Simulation summary

We ran r²SCAN+SOC on BaTaP2 [R-3m] and found that its enthalpy of formation is -0.9 eV/atom.